First-principles data

Crystal & Symmetry & Case & Theory & Remark & Maximum zone-center phonon frequency (no LO-TO splitting) [cm⁻¹] \\
\hline
InAlO2 & I4mm, no. 107 & - & DFT-r2SCAN & without LO-TO splitting & 636 \\
CdMgGe2P4 & I-4, no. 82 & - & DFT-r2SCAN & without LO-TO splitting & 384 \\
Mn2SrP2 & I4/mmm, no. 139 & - & DFT-r2SCAN & without LO-TO splitting & 315 \\
RhPb2 & Fm-3m & - & DFT-PBEsol & without LO-TO splitting & 129 \\
Pb4Cu2VZr & P4mm, no. 99 & - & DFT-r2SCAN & without LO-TO splitting & 160 \\
Cd2SrBa3S6 & Cm, no. 8 & - & DFT-PBEsol & without LO-TO splitting & 269 \\
ZrHf2S2Se4 & C2/m, no. 12 & -3% biaxial strain in the (001) plane, other dimensions held & r2SCAN+D3(BJ) & without LO-TO splitting & 323 \\
Zn2Ag2Ca3P4 & P-3m1, no. 164 & - & DFT-r2SCAN & without LO-TO splitting & 303 \\
SnGa4O8 & C2/m, no. 12 & - & DFT-r2SCAN & without LO-TO splitting & 777 \\
BaRbCO3F & P-6m2, no. 187 & - & DFT (LDA) & without LO-TO splitting & 1427 \\
Zn4Be4S7Se & P3m1, no. 156 & - & DFT-PBEsol & without LO-TO splitting & 619 \\
KSrBi & F-43m & - & PET-OMat-S (machine-learned potential) & without LO-TO splitting & 115 \\
Y2ZnFe3 & R-3m & - & DFT-HSE06 & doubtful; without LO-TO splitting & 221 \\
Al4N2AsSb & P3m1 & - & MACE-MPA-0 (machine-learned potential) & without LO-TO splitting & 613 \\
Ag5PO4F2 & Amm2, no. 38 & - & DFT-r2SCAN & has imaginary modes; without LO-TO splitting & 980 \\
FeCr3 & Cmcm, no. 63 & - & PET-OMat-S (machine-learned potential) & without LO-TO splitting & 316 \\
BaSrNb4O12 (SBN50) & P4/mmm, no. 123 & - & DFT-r2SCAN & has imaginary modes; without LO-TO splitting & 916 \\
Ga2In4P5As & P3m1, no. 156 & - & PET-OMat-S (machine-learned potential) & without LO-TO splitting & 346 \\
MgHfAu2 & Fm-3m & on the lattice of MgHfPd2 & DFT-PBEsol & without LO-TO splitting & 279 \\
CuLiF4 & P21/c, no. 14 & - & DFT-r2SCAN & without LO-TO splitting & 646 \\
TmCsS2 & R-3m, no. 166 & - & r2SCAN+rVV10 & without LO-TO splitting & 287 \\
GaF3 (gallium fluoride) & Cmcm, no. 63 & - & DFT-r2SCAN & without LO-TO splitting & 656 \\
MoGaSr4O8 & Cmmm, no. 65 & - & r2SCAN+U & has imaginary modes; without LO-TO splitting & 833 \\
SrLa2SnO6 & R-3 & - & DFT-PBEsol & without LO-TO splitting & 604 \\